Simulation summary

According to r²SCAN, ScMo6S8 (R-3) has a Fermi-level density of states of 0.32 per eV per atom.
According to r²SCAN, MgCuAu4Zn2 (R-3m) has a Fermi-level density of states of 0.25 per eV per atom.
According to r²SCAN, YPd3Al2 (P6/mmm) has a Fermi-level density of states of 0.47 per eV per atom.
According to r²SCAN, Ru2Ir3Zn (P4/mmm) has a Fermi-level density of states of 0.64 per eV per atom.